formula  symmetry  system  method  remark  result
Cd1 Te1  -  complex of As at the Te position and P at the Te position  HSE  -  net spin moment (charge +2) 0 μB; net spin moment (charge -2) 0 μB
As1 Ga1 S1 Zn1  R3m  S vacancy defect  r2SCAN with HSE06 band edges  further charges may be stable  emission width at 300 K (electron capture at charge +2) 0.45 eV
Si(001)/ScPd interface  -  -  r²SCAN  -  interface energy 0.24 J/m²
Ag1 Pd1 Zn4  Cmmm  -  r²SCAN  -  width of hyperbolic range 0.00 eV; mean interband ε2 from 800 to 2500 nm 20